First-principles data

With r2SCAN+SOC, we obtain for electrons in SmTiO3Cl in C2/m (remark: The electrons are so heavy that they may hop rather than move in bands, which the calculation assumes) a Seebeck coefficient α for a doping density of 1e+18/cm³ at 600 K of -781 uV/K, a Seebeck coefficient α for a doping density of 1e+19/cm³ at 600 K of -583 uV/K, a Seebeck coefficient α for a doping density of 1e+20/cm³ at 600 K of -384 uV/K and a Seebeck coefficient α for a doping density of 1e+21/cm³ at 600 K of -182 uV/K.
With HSE06+SOC, we obtain for electrons in the conduction band of AgTeSe3 in C2/m a Seebeck coefficient α for a doping density of 1e+18/cm³ at 600 K of -119 uV/K, a Seebeck coefficient α for a doping density of 1e+19/cm³ at 600 K of -185 uV/K, a Seebeck coefficient α for a doping density of 1e+20/cm³ at 600 K of -127 uV/K and a Seebeck coefficient α for a doping density of 1e+21/cm³ at 600 K of -34 uV/K.
With HSE06, we obtain for holes in Ca3Ge2As4 in P21/c a Seebeck coefficient α for a doping density of 1e+18/cm³ at 600 K of 511 uV/K, a Seebeck coefficient α for a doping density of 1e+19/cm³ at 600 K of 315 uV/K, a Seebeck coefficient α for a doping density of 1e+20/cm³ at 600 K of 142 uV/K and a Seebeck coefficient α for a doping density of 1e+21/cm³ at 600 K of 71 uV/K.
With HSE06+SOC, we obtain for holes in ZnAl4O7 in C2/c (remark: The holes are so heavy that they may hop rather than move in bands, which the calculation assumes) a Seebeck coefficient α for a doping density of 1e+18/cm³ at 600 K of 811 uV/K, a Seebeck coefficient α for a doping density of 1e+19/cm³ at 600 K of 613 uV/K and a Seebeck coefficient α for a doping density of 1e+20/cm³ at 600 K of 415 uV/K.
With r2SCAN+SOC, we obtain for holes in SrGa2Te4 in I422 (remark: The undoped crystal's own electrons and holes change the coefficient by 10 μV/K or more up to 10¹⁸ per cm³ at 600 K and up to 10¹⁹ at 900 K, and the second set's often at heavier doping and lower temperature too. Those values, of which some even have their sign reversed, hang on the gap, and on giving electrons and holes the same relaxation time. r2SCAN usually makes a gap too narrow. HSE06 gives these bands a gap of 0.71 eV) a Seebeck coefficient α for a doping density of 1e+18/cm³ at 600 K of 232 uV/K, a Seebeck coefficient α for a doping density of 1e+19/cm³ at 600 K of 361 uV/K, a Seebeck coefficient α for a doping density of 1e+20/cm³ at 600 K of 192 uV/K and a Seebeck coefficient α for a doping density of 1e+21/cm³ at 600 K of 87 uV/K.
Calculations on holes in YbZnPb in P63mc with r2SCAN+SOC (remark: The undoped crystal's own electrons and holes change the coefficient by 10 μV/K or more up to 10²¹ per cm³ at 300 K, up to 10²¹ at 600 K and up to 10²¹ at 900 K, and the second set's often at heavier doping and lower temperature too. Those values, of which some even have their sign reversed, hang on the overlap, and on giving electrons and holes the same relaxation time. r2SCAN can close a real gap) yield a Seebeck coefficient α for a doping density of 1e+18/cm³ at 600 K of -69 uV/K, a Seebeck coefficient α for a doping density of 1e+19/cm³ at 600 K of -69 uV/K, a Seebeck coefficient α for a doping density of 1e+20/cm³ at 600 K of -70 uV/K and a Seebeck coefficient α for a doping density of 1e+21/cm³ at 600 K of -76 uV/K.
With HSE06+SOC, we obtain for holes in Pb2(SeO4)F2 in C2/c a Seebeck coefficient α for a doping density of 1e+18/cm³ at 600 K of 653 uV/K, a Seebeck coefficient α for a doping density of 1e+19/cm³ at 600 K of 454 uV/K, a Seebeck coefficient α for a doping density of 1e+20/cm³ at 600 K of 256 uV/K and a Seebeck coefficient α for a doping density of 1e+21/cm³ at 600 K of 74 uV/K.
Calculations on holes in Cu3NbSe2S2 in Cmm2 with r2SCAN+SOC yield a Seebeck coefficient α for a doping density of 1e+18/cm³ at 600 K of 675 uV/K, a Seebeck coefficient α for a doping density of 1e+19/cm³ at 600 K of 478 uV/K, a Seebeck coefficient α for a doping density of 1e+20/cm³ at 600 K of 287 uV/K and a Seebeck coefficient α for a doping density of 1e+21/cm³ at 600 K of 126 uV/K.
Calculations on electrons in the conduction band of beta-diplatinum silicide with HSE06+SOC yield a Seebeck coefficient α for a doping density of 1e+18/cm³ at 600 K of 15 uV/K, a Seebeck coefficient α for a doping density of 1e+19/cm³ at 600 K of 15 uV/K, a Seebeck coefficient α for a doping density of 1e+20/cm³ at 600 K of 15 uV/K and a Seebeck coefficient α for a doping density of 1e+21/cm³ at 600 K of 16 uV/K.
Calculations on holes in CsHoS2 in R-3m with r2SCAN+SOC yield a Seebeck coefficient α for a doping density of 1e+18/cm³ at 600 K of 661 uV/K, a Seebeck coefficient α for a doping density of 1e+19/cm³ at 600 K of 463 uV/K, a Seebeck coefficient α for a doping density of 1e+20/cm³ at 600 K of 275 uV/K and a Seebeck coefficient α for a doping density of 1e+21/cm³ at 600 K of 135 uV/K.
Calculations on electrons in the conduction band of Ag3TaS4 in P-43m with HSE06+SOC yield a Seebeck coefficient α for a doping density of 1e+18/cm³ at 600 K of -638 uV/K, a Seebeck coefficient α for a doping density of 1e+19/cm³ at 600 K of -442 uV/K, a Seebeck coefficient α for a doping density of 1e+20/cm³ at 600 K of -262 uV/K and a Seebeck coefficient α for a doping density of 1e+21/cm³ at 600 K of -109 uV/K.
Calculations on holes in Sr2ZnTe2F2 in P-4m2 with r2SCAN+SOC yield a Seebeck coefficient α for a doping density of 1e+18/cm³ at 600 K of 669 uV/K, a Seebeck coefficient α for a doping density of 1e+19/cm³ at 600 K of 472 uV/K, a Seebeck coefficient α for a doping density of 1e+20/cm³ at 600 K of 287 uV/K and a Seebeck coefficient α for a doping density of 1e+21/cm³ at 600 K of 141 uV/K.
With r2SCAN+SOC, we obtain for electrons in the conduction band of BaCaMgBi2 in Cmc21 (remark: The undoped crystal's own electrons and holes change the coefficient by 10 μV/K or more up to 10¹⁸ per cm³ at 300 K, up to 10¹⁹ at 600 K and up to 10²⁰ at 900 K, and the second set's often at heavier doping and lower temperature too. Those values hang on the gap, and on giving electrons and holes the same relaxation time. r2SCAN usually makes a gap too narrow. HSE06 gives these bands a gap of 0.11 eV) a Seebeck coefficient α for a doping density of 1e+19/cm³ at 600 K of -135 uV/K, a Seebeck coefficient α for a doping density of 1e+20/cm³ at 600 K of -112 uV/K and a Seebeck coefficient α for a doping density of 1e+21/cm³ at 600 K of -51 uV/K.
Calculations on holes in BeZnGe2As4 in I-4 with r2SCAN+SOC (remark: The undoped crystal's own electrons and holes change the coefficient by 10 μV/K or more up to 10¹⁸ per cm³ at 900 K, and the second set's often at heavier doping and lower temperature too. Those values hang on the gap, and on giving electrons and holes the same relaxation time. r2SCAN usually makes a gap too narrow. HSE06 gives these bands a gap of 1.20 eV) yield a Seebeck coefficient α for a doping density of 1e+18/cm³ at 600 K of 549 uV/K, a Seebeck coefficient α for a doping density of 1e+19/cm³ at 600 K of 354 uV/K, a Seebeck coefficient α for a doping density of 1e+20/cm³ at 600 K of 181 uV/K and a Seebeck coefficient α for a doping density of 1e+21/cm³ at 600 K of 71 uV/K.
Calculations on electrons in LaAlGe in I41md with HSE06+SOC yield a Seebeck coefficient α for a doping density of 1e+18/cm³ at 600 K of 4 uV/K, a Seebeck coefficient α for a doping density of 1e+19/cm³ at 600 K of 1 uV/K, a Seebeck coefficient α for a doping density of 1e+20/cm³ at 600 K of -24 uV/K and a Seebeck coefficient α for a doping density of 1e+21/cm³ at 600 K of -76 uV/K.
With r2SCAN+SOC, we obtain for holes in Cd3BeTe4 in P-43m a Seebeck coefficient α for a doping density of 1e+18/cm³ at 600 K of 604 uV/K, a Seebeck coefficient α for a doping density of 1e+19/cm³ at 600 K of 407 uV/K, a Seebeck coefficient α for a doping density of 1e+20/cm³ at 600 K of 216 uV/K and a Seebeck coefficient α for a doping density of 1e+21/cm³ at 600 K of 75 uV/K.